| Formula | Symmetry | Theory | Result |
|---|---|---|---|
| BaCrO4 | I41/amd | PET-OMat-S (machine-learned potential) | conventional cell volume 442.1 Å³; number of atoms in the cell 24 |
| Au2NbGa | P4/mmm | r2SCAN | conventional cell volume (Z = 1) 68.36 Å³ |
| Cd₂ZnNb | P4/mmm, no. 123 | PBEsol | conventional cell volume (Z = 1) 70.19 Å³ |
| ScAsS | P4/nmm, no. 129 | r²SCAN+rVV10 | conventional cell volume 108.1 Å³; number of atoms in the cell 6 |
| wurtzite CdS | P6₃mc, no. 186 | PBE | conventional cell volume 104.2 Å³; number of atoms in the cell 4 |
| CoIrGe₂ | P4/mmm, no. 123 | PBEsol | conventional cell volume (Z = 1) 52.68 Å³; volume per atom 13.17 Å³ |
| PtTe₂ | Fd-3m, no. 227 | LDA | conventional cell volume (Z = 16) 1326 Å³; volume per atom 27.62 Å³ |
| PdCu₃O₄ | Cmmm, no. 65 | r²SCAN+U | conventional cell volume (Z = 2) 179.7 Å³ |
| AlGaLa | I4₁md, no. 109 | r2SCAN | conventional cell volume (Z = 4) 294.7 Å³ |
| InGaSSe | Cm | rev-vdW-DF2 | conventional cell volume 618.7 Å³; number of formula units Z 6; volume per atom 25.78 Å³ |
| TiZrPb₂O₆ | Pmm2, no. 25 | MACE-MPA-0 (machine-learned potential) | conventional cell volume 147.3 Å³; number of atoms in the cell 10 |
| Cs4RbF5 | C2/m | PET-MAD-S 1.6 (machine-learned potential) | conventional cell volume 523.9 Å³; number of atoms in the cell 20 |
| Pb₂RuLa₅ | Pbam, no. 55 | r²SCAN+rVV10 | conventional cell volume 509.8 Å³; number of atoms in the cell 16; volume per atom 31.86 Å³ |
| PdLa | Cmcm, no. 63 | r2SCAN | conventional cell volume (Z = 4) 205.1 Å³; volume per atom 25.63 Å³ |
| BaSrTiSnO6 | I-4 | r2SCAN | conventional cell volume 260.7 Å³; number of atoms in the cell 20 |
| Tl₂Si₂Te₅ | C2/c, no. 15 | r²SCAN+rVV10 | conventional cell volume 1234 Å³; number of atoms in the cell 36; volume per atom 34.29 Å³ |